Formula; Space group; System; Theory; Remark; Result; measured
TlAgTe2; P-4m2; -; DFT (r2SCAN); -; calculated band gap 0.0 eV; TlAgTe2 (phase not stated): band gap 0.6 eV
hexagonal Pd3CdPb2; P6/mmm, #191; -; DFT (r2SCAN); -; "density 10.85 g/cm³; energy above competing phases 67 meV/atom; cohesive energy 3.45 eV/atom; states at Fermi level 0.68 per eV per atom"; -
WMoIrAg; Pmm2; -; DFT (r2SCAN); -; lowest optical phonon at the zone centre (negative if imaginary) 95.09 cm⁻¹; -
trigonal K2RuF6; P-3m1, #164; -; r²SCAN+rVV10; -; net magnetic moment 0.0 μB/atom; -
melilite-type Ba2CuGe2O7; -; -; DFT (r2SCAN); -; "density 5.03 g/cm³; energy above competing phases 27 meV/atom; cohesive energy 5.15 eV/atom"; -
tetragonal KMgSb; P4/nmm, #129; -; DFT (r2SCAN); -; electronic permittivity by r2SCAN 6.55; -
cubic GdScRu6C2; Fm-3m, #225; -; DFT (r2SCAN); -; "largest atomic moment 7.01 μB; magnetisation 0.59 T; size of the spin polarisation at Fermi level 5 %; lead of parallel spins over the best other order 2 meV per magnetic atom"; -
Li2MnO2; P-3m1; -; hybrid DFT (HSE06); -; net magnetic moment 0.0 μB/atom; -
rhombohedral Ti2Co4SnSi; R-3m, #166; -; DFT (PBE); -; formation energy -0.5 eV/atom; -
HgZnSSe; R3m; -; DFT (PBE); -; lowest optical phonon at the zone centre (negative if imaginary) 35.07 cm⁻¹; -
rhombohedral TmMgPd2H3; R-3m, #166; -; DFT (r2SCAN); 4f moments left out; net magnetic moment 0.0 μB/atom; -
L12 ScAl3; Pm-3m; at 2.5 GPa; DFT (r2SCAN); without LO-TO splitting; highest zone-center phonon frequency 359 cm-1; -
BaOs2P2; I4/mmm; (001) surface; DFT (r2SCAN); -; surface energy 0.7 J/m2; -
rhombohedral SnZnSe2; R3m, #160; two-dimensional structure, 1L nanosheet; SevenNet-0+D3(BJ) (machine-learned potential); -; cleavage energy 0.3 J/m2; -
rhombohedral Bi2B2O3Te3; R32, #155; -; hybrid DFT (HSE06); -; calculated least direct gap 1.69 eV; -
trigonal MgCd2SeTe2; P3m1, #156; -; revPBE+D3; -; elastic Debye temperature 148.6 K; -
K2Fe6O9; P-1; -; r²SCAN+U; -; net magnetic moment 0.0 μB/atom; -
tetragonal NaCrTe; P4/nmm, #129; -; DFT (r2SCAN); -; "density 4.56 g/cm³; energy above competing phases 123 meV/atom; cohesive energy 2.87 eV/atom"; -
orthorhombic HfZrTi2O8; C222, #21; -; DFT (PBE); doubtful: the cell and its end members may not have kept one structure; energy of mixing from ZrTiO4 and HfTiO4 in the I-4m2 structure 0.559 meV/atom; -
trigonal GeSi3; P3m1, #156; -; GFN1-xTB (tight binding); -; calculated band gap 0.4 eV; -
trigonal KAcPo2; P3m1, #156; -; r²SCAN+rVV10; -; net magnetic moment 0.0 μB/atom; -
rock-salt CaSe; Fm-3m; -; DFT (PBE); -; hole mass (harmonic mean over directions) 0.402 m_e; -
RuCu2; I4/mmm; -; DFT (PBEsol); -; "resistivity times mean free path, ρλ (in the basal plane) 4.782 10⁻¹⁶ Ω m²; resistivity times mean free path, ρλ (along c) 16.95 10⁻¹⁶ Ω m²"; -
SrPbCu4O4; C2; no spin; DFT (r2SCAN); -; "shear modulus 12 GPa; Young's modulus 34 GPa"; -
tetragonal CsBa2InPa2O9; P4/mmm, #123; -; hybrid DFT (HSE06); -; calculated least direct gap 4.12 eV; -
orthorhombic CsZnAs; Imma, #74; -; DFT (r2SCAN); -; formation energy -0.5 eV/atom; -
TcRh2; P-3m1; -; DFT (r2SCAN); -; "density 12.13 g/cm³; energy above competing phases 84 meV/atom; cohesive energy 5.80 eV/atom; states at Fermi level 0.94 per eV per atom"; -
trigonal HgZn3S4; P3m1, #156; ε_biax = -2% in the (10-10) plane; MACE-MPA-0 (machine-learned potential); -; "energy relative to the unstrained cell 5.967 meV/atom; mean in-plane stress, positive in tension -2.224 GPa"; -
tetragonal RbPt2In2; I4/mmm, #139; ISPIN = 1; DFT (r2SCAN); -; "shear modulus 21 GPa; Young's modulus 57 GPa"; -
K5CuSb2; R-3m; -; DFT (r2SCAN); -; "density 2.92 g/cm³; energy above competing phases 1 meV/atom; cohesive energy 2.15 eV/atom"; -
K3LiBe2F8; P-3m1; -; DFT (r2SCAN); -; calculated band gap 8.3 eV; -
rock-salt SnSe; Fm-3m; on the lattice of PbSe; PET-MAD-S 1.6 (machine-learned potential); -; "longitudinal speed of sound in a polycrystal 3.443 km/s; transverse speed of sound in a polycrystal 2.007 km/s; elastic Debye temperature 214.3 K"; "unstrained SnSe (Pnma): transverse speed of sound 1250 m/s (ultrasonic pulse echo); unstrained SnSe (orthorhombic distorted rock salt, Pnma): Debye temperature 188 K (300 K); unstrained SnSe (α, Pnma): longitudinal speed of sound 2717 m/s"